Cu2AgSn2 (space group P-3m1) by HSE06 → unit-cell volume (5 atoms) 95.30 Å³
Y3MnAl3Pb2 (space group P-62m) by MACE-MPA-0 (machine-learned potential) → unit-cell volume 204.7 Å³, number of formula units Z 1
Ga (space group Fm-3m) by PBEsol → unit-cell volume 70.79 Å³, number of atoms in the cell 4
MgSb2O6 (space group P-31m) by r2SCAN → unit-cell volume 105.0 Å³, number of formula units Z 1, volume per atom 11.67 Å³